Calculated properties

compound  space group  theory  result
Ba14CoHf12TaO42  P3m1  r2SCAN+rVV10  unit-cell volume (Z = 1) 1009 Å³
LiSc2SbO6  No. 14  DFT-r2SCAN  unit-cell volume 221.0 Å³; number of atoms in the cell 20
LaY2Ni4Al2  No. 12  DFT-r2SCAN  unit-cell volume 334.4 Å³; number of atoms in the cell 18
Cu3ScSe3  R-3  DFT-r2SCAN  unit-cell volume (hexagonal axes, Z = 6) 775.7 Å³; volume per atom 18.47 Å³